rev-vdW-DF2 run on C₂Hf₃Si (P6₃/mmc, hexagonal) finished: cell volume = 173.9 Å³, number of formula units Z = 2